Calculated properties

DFT-PBEsol predicts that Pb2MgSbBi (space group Cmc21) has a volume of the conventional unit cell of 605.9 Å³ and a number of atoms in the cell of 20. HISS predicts that Pt3ZnY2 (space group R-3m) has a cell volume (hexagonal axes) of 330.0 Å³ and a number of formula units Z of 3. PET-OMAD-S (machine-learned potential) predicts that Sc2Te3 (space group C2/c) has a unit cell volume (Z = 4) of 571.6 Å³. DFT-HSE06 predicts that TiF2 (space group Fm-3m) has a conventional cell volume (Z = 4) of 137.3 Å³.